First-principles data

r2SCAN predicts that mooihoekite Cu9Fe9S16 has a formation energy of -0.48 eV per atom. r2SCAN predicts that N4WZn3 (space group I-42m) has a formation energy of -0.41 eV per atom. PBEsol predicts that cesium sodium bismuth chloride (Cs2NaBiCl6) (space group Fm-3m) has a formation energy of -1.66 eV per atom. r2SCAN predicts that Sn5Si (space group P-1) has a formation energy of 0.06 eV per atom. r2SCAN predicts that CuHfS3Tl (space group Pnma) has a formation energy of -1.17 eV per atom. r2SCAN predicts that BaMgPd (space group Pnma) has a formation energy of -0.49 eV per atom. MACE-MPA-0 (machine-learned potential) gives RuNi2Si4 (space group R-3m) a formation energy of -0.37 eV per atom. r2SCAN predicts that a random alloy of Mn0.75In0.25Pd3 (space group I4/mmm) has a formation energy of -0.39 eV per atom. r2SCAN gives Rh2O3(II)-type Fe2O3 (space group Pbcn) a formation energy of -1.62 eV per atom. In the lab, Fe2O3 (α, R-3c) shows a formation enthalpy of -824.2 kJ/mol (298 K). r2SCAN predicts that GdNi3 (space group R-3m) has a formation energy of -0.32 eV per atom. PBEsol gives Br4Cs2Pb (space group C2/m) a formation energy of -1.56 eV per atom. r2SCAN predicts that OsPt3Sc4 (space group Im-3m) has a formation energy of -1.12 eV per atom. r2SCAN predicts that HfSe (space group P63/mmc) has a formation energy of -1.20 eV per atom. r²SCAN+D3(BJ) predicts that Se5Sn3Te (space group R3) has a formation energy of -0.38 eV per atom. PBEsol gives AlAs3Ga2 (space group Cmc21) (Cmc21 chemical order, 44% hetero-pairs) a formation energy of -0.34 eV per atom. r²SCAN+rVV10 gives AsTeTi (space group Immm) a formation energy of -0.79 eV per atom. PBEsol predicts that Br4Pb6SeTe3 (space group P1) has a formation energy of -0.64 eV per atom. r²SCAN+rVV10 gives La2NiZn (space group P21/m) a formation energy of -0.27 eV per atom. r²SCAN+U predicts that Cr3F14Na5 (space group P21/c) has a formation energy of -3.07 eV per atom. r2SCAN predicts that InP14Sn (space group Pnma) has a formation energy of -0.02 eV per atom. r²SCAN+rVV10 predicts that C10H8O5 (space group P-1) has a formation energy of -0.41 eV per atom. r2SCAN gives zinc metagermanate (ZnGeO3) (space group Pca21) a formation energy of -1.68 eV per atom. r2SCAN predicts that Rb2S4ScY (space group R-3m) has a formation energy of -2.06 eV per atom. r²SCAN+rVV10 predicts that Cd4Hg3I2Te6 (space group P3m1) has a formation energy of -0.37 eV per atom.